Formula & Space group & System & Method & Result \\
\hline
Ni$_{3}$ZnSr$_{2}$Si$_{4}$N$_{2}$ & C222, No. 21 & - & PBEsol+DMFT & γ 10.44 mJ/(mol K²) \\
Y2Cu3Al5 & Ibam & - & DFT-r2SCAN & distance to the convex hull 27 meV/atom; cohesive energy E$_{c}$ 4.27 eV/atom; density of states at the Fermi energy 0.32 per eV per atom; bare electronic specific heat coefficient γ 7.6 mJ/(mol K²); theoretical density 4.77 g/cm³ \\
CdHg$_{3}$Te$_{4}$ & P$\bar{4}$3m, No. 215 & - & r2SCAN+rVV10, harmonic, at constant volume & C$_{v}$ (r2SCAN, harmonic, T = 298 K) 196.0 J/(mol K) \\
FeCoS2 & P-4m2 & - & PBEsol+DMFT & γ 6.264 mJ/(mol K²) \\
Cu$_{2}$NiGeP$_{4}$ & P1, No. 1 & - & PET-MAD, harmonic, on a structure that the potential relaxed and DFT didn't & ω$_{upper}$/ω$_{lower}$ of the lowest phonon gap (MLIP, 1 if none) 1.06; zero-point vibrational energy (ZPVE) from a machine-learning interatomic potential 43.4 meV/atom; vibrational entropy at 298 K by a learned potential 217.6 J/(mol K) \\
Cd3BeTe4 & I-42m & - & r2SCAN+rVV10, harmonic, at constant volume & C$_{v}$ (r2SCAN, harmonic, T = 298 K) 188.0 J/(mol K) \\
PdCoS$_{2}$ & P$\bar{6}$m2, No. 187 & - & PBEsol+DMFT & γ 8.336 mJ/(mol K²) \\
GaYO$_{2}$ & R$\bar{3}$m, No. 166 & - & PET-MAD, harmonic, on a structure that the potential relaxed and DFT didn't & ω$_{upper}$/ω$_{lower}$ of the lowest phonon gap (MLIP, 1 if none) 1.26; zero-point vibrational energy (ZPVE) from a machine-learning interatomic potential 54.5 meV/atom; vibrational entropy at 298 K by a learned potential 96.4 J/(mol K) \\
Be$_{2}$Ru & P6$_{3}$/mmc, No. 194 & - & DFT-r2SCAN & distance to the convex hull 91 meV/atom; cohesive energy E$_{c}$ 4.97 eV/atom; density of states at the Fermi energy 0.61 per eV per atom; bare electronic specific heat coefficient γ 4.29 mJ/(mol K²); theoretical density 6.97 g/cm³ \\
NbSrF$_{6}$ & R$\bar{3}$m, No. 166 & - & DFT-r2SCAN & C$_{V}$,m at 50 K 60.0 J/(mol K); C$_{V}$,m at 100 K 110.4 J/(mol K); C$_{V}$,m at 200 K 156.8 J/(mol K); C$_{V}$,m at 298 K 175.2 J/(mol K); C$_{V}$,m at 600 K 192.8 J/(mol K); C$_{V}$,m at 1000 K 196.8 J/(mol K) \\
ZnRu$_{2}$Ca$_{2}$ & Immm, No. 71 & - & PBEsol+DMFT & γ 5.705 mJ/(mol K²) \\
ZrCa$_{6}$Se$_{8}$ & Fm$\bar{3}$m, No. 225 & - & r2SCAN+rVV10 & S$_{vib}$ at 50 K 50 J/(mol K); S$_{vib}$ at 100 K 176 J/(mol K); S$_{vib}$ at 200 K 384 J/(mol K); S$_{vib}$ at 298 K 522 J/(mol K); S$_{vib}$ at 600 K 777 J/(mol K); S$_{vib}$ at 1000 K 966 J/(mol K) \\
La2MnSi & Amm2 & - & DFT-r2SCAN & distance to the convex hull 27 meV/atom; cohesive energy E$_{c}$ 4.37 eV/atom; density of states at the Fermi energy 0.76 per eV per atom; bare electronic specific heat coefficient γ 7.16 mJ/(mol K²); theoretical density 5.45 g/cm³ \\
Sc$_{4}$SiSe$_{3}$ & I4/mmm, No. 139 & - & DFT-r2SCAN & C$_{V}$,m at 50 K 43.2 J/(mol K); C$_{V}$,m at 100 K 114.4 J/(mol K); C$_{V}$,m at 200 K 169.6 J/(mol K); C$_{V}$,m at 298 K 184.8 J/(mol K); C$_{V}$,m at 600 K 196.0 J/(mol K); C$_{V}$,m at 1000 K 198.4 J/(mol K) \\
Sr3(BO3)2 & R-3c & - & DFT-r2SCAN & S$_{vib}$ at 50 K 19 J/(mol K); S$_{vib}$ at 100 K 64 J/(mol K); S$_{vib}$ at 200 K 152 J/(mol K); S$_{vib}$ at 298 K 222 J/(mol K); S$_{vib}$ at 600 K 374 J/(mol K); S$_{vib}$ at 1000 K 502 J/(mol K) \\
Cs$_{3}$BP$_{2}$ & C2/c, No. 15 & - & r2SCAN+rVV10 & C$_{V}$,m at 50 K 80.4 J/(mol K); C$_{V}$,m at 100 K 106.8 J/(mol K); C$_{V}$,m at 200 K 126.0 J/(mol K); C$_{V}$,m at 298 K 133.8 J/(mol K); C$_{V}$,m at 600 K 143.4 J/(mol K); C$_{V}$,m at 1000 K 147.0 J/(mol K) \\
Sn$_{3}$RhNi$_{2}$La$_{3}$ & P$\bar{6}$2m, No. 189 & - & DFT-r2SCAN & distance to the convex hull 13 meV/atom; cohesive energy E$_{c}$ 4.77 eV/atom; density of states at the Fermi energy 0.37 per eV per atom; bare electronic specific heat coefficient γ 7.92 mJ/(mol K²); theoretical density 8.14 g/cm³; ΔE$_{f}$ with SOC -0.738 eV/atom \\
Ga$_{8}$RhMg$_{2}$ & P4/mmm, No. 123 & - & DFT-r2SCAN & distance to the convex hull 83 meV/atom; cohesive energy E$_{c}$ 3.05 eV/atom; density of states at the Fermi energy 0.35 per eV per atom; bare electronic specific heat coefficient γ 9.0 mJ/(mol K²); theoretical density 6.18 g/cm³ \\
Pb$_{2}$TlPd$_{3}$Ca$_{3}$ & Amm2, No. 38 & - & DFT-r2SCAN & distance to the convex hull 4 meV/atom; cohesive energy E$_{c}$ 3.58 eV/atom; density of states at the Fermi energy 0.41 per eV per atom; bare electronic specific heat coefficient γ 8.73 mJ/(mol K²); theoretical density 8.39 g/cm³; ΔE$_{f}$ with SOC -0.677 eV/atom \\
Co5Al3 & Cmmm & - & PBEsol+DMFT & γ 149.60 mJ/(mol K²) \\
NiMg$_{4}$Sc$_{5}$ & P4/mmm, No. 123 & - & DFT-r2SCAN & distance to the convex hull 24 meV/atom; cohesive energy E$_{c}$ 3.28 eV/atom; density of states at the Fermi energy 0.79 per eV per atom; bare electronic specific heat coefficient γ 18.6 mJ/(mol K²); theoretical density 2.90 g/cm³ \\
Rh$_{2}$Si & Pnma, No. 62 & - & DFT-r2SCAN & S$_{vib}$ at 50 K 5.7 J/(mol K); S$_{vib}$ at 100 K 23.7 J/(mol K); S$_{vib}$ at 200 K 58.5 J/(mol K); S$_{vib}$ at 298 K 84.3 J/(mol K); S$_{vib}$ at 600 K 134.1 J/(mol K); S$_{vib}$ at 1000 K 171.6 J/(mol K) \\
Sn$_{4}$P$_{3}$ & R$\bar{3}$m, No. 166 & - & DFT-r2SCAN & molar electronic heat capacity C$_{e}$ 1.4 J/(mol K) \\
corundum-type V2O3 & R-3c & at 6 GPa & PBEsol+DMFT & γ 68.65 mJ/(mol K²) \\